Calculated properties

tetragonal Hf$_{4}$Ti$_{10}$N$_{15}$ (P4/n)
functional: r2SCAN
total moment μ$_{tot}$: 0.00 μB per formula unit